Simulation summary

GGA-PBEsol gives Ba₆Mg₅Ag intermetallic (Cmmm) an incompressibility of 19 GPa.